Calculated properties

Task: estimate the r2SCAN result for orthorhombic Fe5Co6Ge [No. 71].
Answer: energy released in the reaction with solid sulfur 0.85 eV per S atom and first-stage gravimetric S uptake capacity 36.4 %